| Compound | Symmetry | Method | Energy of formation [eV per atom] |
|---|---|---|---|
| Li$_3$BaSr$_2$BiSb$_2$ | Amm2, orthorhombic | r2SCAN+rVV10 | -1.06 |